crystal  symmetry  functional  permittivity at 633 nm (ε1)  permittivity at 633 nm (ε2)
Sc3Cu4Ga4  Immm  r2SCAN  -2.8  17
CaAu6Si2  #123  r2SCAN  -9.1  19
Rh3InAl2  #123  r2SCAN  0.47  17
Ba3In8Al3  #12  r2SCAN  -8.3  25
ZrMnAu4  #123  r2SCAN  2.8  17
SrCaMgGa  #216  r2SCAN  -6.9  19
Mg2Ni3In2  R3m  r2SCAN  -6.9  10
Zr3NiP2  #62  r2SCAN  4.1  19
Sr2CuSi3  #69  r2SCAN  9.0  12
Sr2MgZn3Al4  #115  r2SCAN  -4.0  24
HfZrPt6  P4/mmm  r2SCAN  12  40
Zr3Ru2Si4  #12  r2SCAN  3.5  21
Lu5Pt3  #193  r2SCAN  -5.3  20
CaIr3Ga2  P6/mmm  r2SCAN  -15  13
V5CrRu2  #139  r2SCAN  7.0  32
Nb6PtAl  #200  r2SCAN  -7.6  32